DFT results

Calculations on Ti$_4$ZnCoN$_2$ in Amm2 (+2.4% equibiaxial strain in (010)) with PET-OMat-S (machine-learned potential) (remark: without LO-TO splitting) yield a top zone-centre optical mode of 599 1/cm.